1. Ga4Al2Sb5As in C222: r2SCAN meta-GGA (remark: doubtful: the cell and its end members may not have kept one structure) energy of mixing from Ga2AlSb3 and Ga2AlAs3 in the F222 structure 15.18 meV/atom